Calculated properties

| Formula | Symmetry | Case | Method | Longest center-to-vertex distance in the Ir coordination polyhedron [Å] | Strain perpendicular to the (001) plane [%] |
|---|---|---|---|---|---|
| IrMn3Ag2 intermetallic | Pm | -1% biaxial strain in the (001) plane | GGA-PBEsol | 2.924 | 1.200 |